Calculated properties

PrOBr in P4/nmm by r2SCAN+rVV10 (remark: without LO-TO splitting) → highest phonon wavenumber at q = 0 (without LO–TO splitting) 468 cm^-1
MgO6PtSc2 in R-3 by r2SCAN (remark: without LO-TO splitting) → highest phonon wavenumber at q = 0 (without LO–TO splitting) 677 cm^-1
KNaNbNdO5 in P4/nmm by r2SCAN (remark: without LO-TO splitting) → highest phonon wavenumber at q = 0 (without LO–TO splitting) 809 cm^-1
AsBa2 in I4/mmm, under biaxial strain of +3% in the (100) plane by PBEsol (remark: without LO-TO splitting) → highest phonon wavenumber at q = 0 (without LO–TO splitting) 124 cm^-1